DFT results

1. La2(CN2)NCl (Cmmm): r2SCAN+rVV10 volume of the unit cell (Z = 4) 504.0 Å³
2. Ba2La2Se5 (Cmcm): r2SCAN meta-GGA volume of the unit cell (Z = 4) 1228 Å³
3. C4H10Cl2N10Zn (C2/c): r2SCAN+rVV10 unit-cell volume 1142 Å³, number of formula units Z 4, volume per atom 10.58 Å³
4. Sr2NiRuO6 (I4/m, no. 87): r2SCAN meta-GGA conventional cell volume (20 atoms) 236.6 Å³
5. MgAg6Zn3 (P2_1/m, no. 11): r2SCAN meta-GGA cell volume 327.0 Å³, number of formula units Z 2
6. CoCuAl3 (P3m1, no. 156): DFT-LDA unit cell volume 67.46 Å³, number of formula units Z 1
7. face-centered cubic Au: DFT-LDA unit cell volume (4 atoms) 67.56 Å³
8. Ni2AlO4 (Imma): r2SCAN+U cell volume (28 atoms) 266.8 Å³